DFT results

MgNbMn4 (F-43m, No. 216) by r2SCAN meta-GGA => absorption cross section per particle volume (C_abs/V) for a small sphere immersed in water, 400 to 700 nm 13 μm²/μm³, absorption cross section per particle volume (C_abs/V) for a small sphere immersed in water, 700 to 1350 nm 3.3 μm²/μm³
AuPd4 (I4/mmm, No. 139) by EAM (force field) => lowest optical phonon frequency at Γ (imaginary shown as negative) 64.48 cm⁻¹
La5Sn3 (I4/mcm), (110) surface, ending in half a plane of La over Sn by r2SCAN meta-GGA => E_vac − E_F 2.95 eV
RbAgPuBr6 (P-31c, No. 163) by r2SCAN+rVV10 shifted to the HSE06 gap => computed absorption onset energy minus bandgap 0.05 eV, direct-transition absorption onset at α = 10 × 10⁴ cm⁻¹ 1.80 eV, direct optical absorption coefficient α at λ = 589 nm 0.060 per μm, maximum theoretical PV efficiency for a 0.5-micrometer-thick absorber (direct absorption only) 24.5 %
LaIn2O4I (P4/mmm, No. 123) by MACE-MPA-0 (machine-learned potential) => lowest optical phonon frequency at Γ (imaginary shown as negative) -61.89 cm⁻¹
Au3Ge2Bi2 (C2/m, No. 12) by r2SCAN+rVV10 => computed band gap 0.00 eV
a-Se0.71Si0.29 by r2SCAN+rVV10 (remark: a learned potential made the glass; this method failed its lab check; its conductivities tend to be low) => Allen-Feldman thermal conductivity at 600 K 0.164 W/(m·K)
MoZnAl2 (I-4m2, No. 119), (101) slab by r2SCAN meta-GGA => E_surf 2.25 J/m^2
Ca2MnSbO6 (P21/m, No. 11) by r2SCAN+U => electron density-of-states effective mass 3.0 m_0, N_c at 300 K 1.3e+20 cm^-3, CB1–CB2 separation within the CBM spin channel 1.60 eV, effective mass of holes 3.8 m_0, hole DOS mass m_dh 4.0 m_0, effective density of states in the valence band at 300 K 2e+20 cm^-3
CsSnS3 (P-1, No. 2) by HSE06 hybrid DFT => computed band gap 2.91 eV; vs experiment: band gap = 2.44 eV (triclinic)
La2AuTe (Cmcm, No. 63) by r2SCAN+rVV10 => stiffness coefficient c44 21.6 GPa, stiffness coefficient c55 51.0 GPa, stiffness coefficient c66 9.3 GPa
SrCuNb2O6F (I-4m2, No. 119) by r2SCAN shifted to the HSE06 gap => long-wavelength refractive index 2.13, ε_inf 4.55, refractive index n (λ = 589 nm) 2.23, double refraction at long wavelengths 0.110, double refraction for 589 nm light 0.175, direct-transition absorption onset at α = 1 × 10⁴ cm⁻¹ 3.10 eV
CaLaMgNbO6 (Cm, No. 8) by r2SCAN shifted to the HSE06 gap => direct-transition absorption onset at α = 1 × 10⁴ cm⁻¹ 5.31 eV, computed absorption onset energy minus bandgap 0.14 eV, direct-transition absorption onset at α = 10 × 10⁴ cm⁻¹ 5.51 eV, direct optical absorption coefficient α at λ = 589 nm 0.00 per μm, maximum theoretical PV efficiency for a 0.5-micrometer-thick absorber (direct absorption only) 0.0 %
Ti2NbSi (Cmcm) by DFT (PBEsol) => bulk modulus B 159 GPa
Ba5Yb8Zn4O21 (I4/m, No. 87) by r2SCAN meta-GGA => computed band gap 0.67 eV
Au2Zn3 (Fdd2, No. 43) by mBEEF => DOS near E_F (about ±0.2 eV) 0.241 states/eV per atom
TlIn2CrBr6 (P21/c) by r2SCAN+U+rVV10 => energy above the convex hull 59 meV/atom, mass density 5.22 g cm⁻³, formation energy per atom including spin-orbit coupling -0.834 eV atom⁻¹
K2LiAlP2 (Ibam, No. 72), temp. 300 K by r2SCAN meta-GGA => size of cubic forces relative to harmonic forces in per cent for classical thermal motion 21, percentage contribution of four-phonon processes to the scattering of heat-carrying phonons 8, percent of lattice heat conduction due to interband phonon tunneling 4
Ta2O3Cl3 (P4/mmm, No. 123), gap: G0W0, wavelength: 589, thickness: 500 by an independent-particle absorption spectrum (r2SCAN, shifted to G0W0's gap) => computed energy of the absorption threshold above the fundamental gap 0.10 eV, refractive index n (λ = 589 nm) 1.78, double refraction for 589 nm light 0.022
Sc6SnP2S3 (C2/m) by r2SCAN meta-GGA => ρλ product along the least favorable axis 28.2 ×10⁻¹⁶ Ω m²
LaAu2Al (Pnma, No. 62) by r2SCAN meta-GGA => average Bader charge of La 1.59 e, average Bader charge of Au -1.50 e, average Bader charge of Al 1.42 e
ordered Ba2AuAs0.5P0.5 (P2/m, No. 10) by MS1 => computed smallest valence-to-conduction band gap at the same k-point 0.814 eV
Mn3Pt12Sn (P4/mmm, No. 123) by r2SCAN meta-GGA => density of states at the Fermi energy 0.70 per eV per atom
YNi4Al (Cmmm, No. 65) by r2SCAN meta-GGA => real part of the dielectric constant at a wavelength of 633 nm -7.4, absorptive part ε_2 of the complex permittivity for 633 nm light 18
CoNiAs (P-62m, No. 189) by r2SCAN meta-GGA => net spin moment 0.00 μ_B/atom
In3GaS4 (Cm), +1% biaxial strain in the (100) plane by rev-vdW-DF2 => effective mass of electrons 0.12 m_0
CeNdN2 (R-3m, No. 166) by r2SCAN meta-GGA => imaginary dielectric function ε_2 (interband only) at 3 eV 5.4, imaginary dielectric function ε_2 (interband only) at 5 eV 3.4
cubic Laves phase ScAl2 by RPBE => E_form -0.47 eV atom⁻¹; vs experiment: formation enthalpy = -141.6 kJ/mol (reaction calorimetry)
ordered Zr0.5Ti0.5Te2 (P2/m, No. 10), +2.4% equibiaxial strain in (100), other strain components zero by r2SCAN+D3(BJ) => lowest optical phonon frequency at Γ (imaginary shown as negative) 71.04 cm⁻¹
WMoSe3S (P3m1) by r2SCAN+SOC => spin splitting Δ_CB 17 meV
La2SiBC (P21/m, No. 11) by r2SCAN meta-GGA => imaginary dielectric function ε_2 (interband only) at 0.5 eV 23, imaginary dielectric function ε_2 (interband only) at 0.75 eV 18, imaginary dielectric function ε_2 (interband only) at 1 eV 22, imaginary dielectric function ε_2 (interband only) at 1.25 eV 17, imaginary dielectric function ε_2 (interband only) at 1.5 eV 14, imaginary dielectric function ε_2 (interband only) at 2 eV 11
Pd2Pt5Cu2 (C2/m, No. 12) by r2SCAN meta-GGA => occupation n_4d per Pd atom 9.3, E_F-referenced center of mass of the occupied Pd 4d partial DOS -2.88 eV, occupation n_5d per Pt atom 9.0, E_F-referenced center of mass of the occupied Pt 5d partial DOS -3.17 eV, occupation n_3d per Cu atom 9.7, E_F-referenced center of mass of the occupied Cu 3d partial DOS -2.22 eV